Calculated properties

r2SCAN with HSE06 band edges gives the F_O defect in orthorhombic LaTaO4 (4a site (0, 0.34, 0.78), most favorable growth conditions for the defect) (remark: further charges may be stable; The perfect crystal gains by a distortion that a defect or a carrier set off in another calculation, so it is probably unstable at 0 K, and these numbers are for the undistorted form) an E_form at the VBM (q = +1) of -3.59 eV.

r2SCAN with HSE06 band edges predicts that the Hg_i defect in HgRh2Se4 (Fd-3m) (growth conditions most conducive to defect formation) has an E_form at the VBM (q = +1) of 1.51 eV, an E_form at the VBM (q = 0) of 2.10 eV, an E_form at the VBM (q = -1) of 3.38 eV and an E_form at the VBM (q = -2) of 4.80 eV.

r2SCAN with HSE06 band edges predicts that the V_La defect in La2Zn2O5 (Pnma) (growth conditions most conducive to defect formation) (remark: further charges may be stable) has an E_form at the VBM (q = -3) of 3.93 eV.

r2SCAN with HSE06 band edges gives O vacancy in ZnInGaO4 (Cmcm) (site 8g at 0.24 0.51 0.25, in the growth that favours it most) an E_form at the VBM (q = +2) of -2.52 eV.

r2SCAN+rVV10 with HSE06 band edges gives the V_Te defect in Ag2Al2Te3Se (C2) (2a site (0, 0.71, 0), most favorable growth conditions for the defect) an E_form at the VBM (q = +2) of 1.55 eV, an E_form at the VBM (q = +1) of 2.54 eV, an E_form at the VBM (q = 0) of 2.28 eV, an E_form at the VBM (q = -1) of 3.60 eV and an E_form at the VBM (q = -2) of 5.21 eV.

r2SCAN with HSE06 band edges gives the P_As defect in BeSnAsP (I212121) (growth conditions most conducive to defect formation) an E_form at the VBM (q = 0) of -0.03 eV.

r2SCAN with HSE06 band edges predicts that the S_i defect in B3 BeS (growth conditions most conducive to defect formation) has an E_form at the VBM (q = +2) of 2.82 eV, an E_form at the VBM (q = +1) of 3.20 eV, an E_form at the VBM (q = 0) of 4.07 eV and an E_form at the VBM (q = -2) of 12.83 eV.

r2SCAN with HSE06 band edges gives the H_i defect in Y3Cu3Sb4 (I-43d) (growth conditions most conducive to defect formation) an E_form at the VBM (q = +1) of 1.14 eV, an E_form at the VBM (q = 0) of 1.76 eV and an E_form at the VBM (q = -1) of 2.48 eV.